First-principles data

compound	symmetry	system	method	remark	result
Sr2Cu(HSeO3)2(SeO3)2	P-1	at 300 K	DFT (r2SCAN)	-	frequency below which heat is carried in 100 nm grains (50%) 45 cm-1; frequency below which heat is carried in 100 nm grains (90%) 194 cm-1
tetragonal WZnAl₂	No. 119	(001) plane strained biaxially by -1%	hybrid DFT (HSE06)	-	lowest optical phonon at the zone centre (negative if imaginary) 141.4 cm⁻¹
trigonal HfMo₃Se₂Te₆	No. 156	-	DFT-LDA	-	calculated band gap 0.0 eV
orthorhombic Y₅Sn₂Ge₂	No. 64	-	DFT (r2SCAN)	-	plasma frequency 2.43 eV; rms Fermi velocity 4.03 ×10⁵ m/s; resistivity times mean free path 34.6 ×10⁻¹⁶ Ω m²; lowest plasma frequency 1.77 eV; highest plasma frequency 2.97 eV; resistivity times mean free path along best axis 24.4 ×10⁻¹⁶ Ω m²
triclinic Pt₁₀As₃Te₁₇	No. 2	-	DFT (r2SCAN)	-	bulk modulus 45 GPa
half-Heusler TiCoAs	No. 216	-	PET-OMat-S (machine-learned potential)	without LO-TO splitting	highest zone-center phonon 274 cm-1
Sr2Pd4Bi3Sb	P-4m2	-	r²SCAN+rVV10	-	mean Bader charge (Sr) 1.44 e; mean Bader charge (Pd) -0.67 e; mean Bader charge (Bi) -0.03 e; mean Bader charge (Sb) -0.13 e
rhombohedral ordered Mg₀.₄Cd₀.₆S₀.₂Se₀.₈	No. 160	(0001)-plane biaxial strain: +1.5%, cell clamped out of plane	hybrid DFT (HSE06)	-	calculated band gap 2.0 eV
rhombohedral Ti₃Sn₂O₈	No. 155	-	DFT (r2SCAN)	-	shear modulus 20 GPa; Young's modulus 50 GPa
monoclinic WMo₂ReS₈	No. 8	sheet, number of layers: 1	r²SCAN+D3(BJ)	-	cleavage energy 0.4 J/m2
Ga2Al	P4/mmm	In substituting for Ga, 1 in 36	DFT (PBEsol)	-	density of states within about 0.4 eV of the Fermi level 0.386 states/eV per atom
monoclinic NaLi₄AuO₄	No. 12	-	hybrid DFT (HSE06)	-	calculated band gap 3.4 eV
hexagonal ZrCuGa	No. 194	-	DFT (r2SCAN)	-	resistivity times mean free path along worst axis 12.4 ×10⁻¹⁶ Ω m²
CdInPuBr6	P-31c	-	r²SCAN+rVV10	-	energy above hull 51 meV/atom; cohesive energy 3.17 eV/atom; density 5.01 g/cm³; formation energy with spin-orbit coupling -1.308 eV/atom
tetragonal TiW	No. 139	-	DFT (r2SCAN)	-	absorption of a small sphere in water (400 to 700 nm) 14 μm²/μm³; absorption of a small sphere in water (700 to 1350 nm) 4.6 μm²/μm³
monoclinic In₂Te₅	No. 12	electrons	HSE06+SOC	-	Seebeck coefficient at 600 K (doping 1e+18 per cm³) -525 μV/K; Seebeck coefficient at 600 K (doping 1e+19 per cm³) -330 μV/K; Seebeck coefficient at 600 K (doping 1e+20 per cm³) -158 μV/K; Seebeck coefficient at 600 K (doping 1e+21 per cm³) -51 μV/K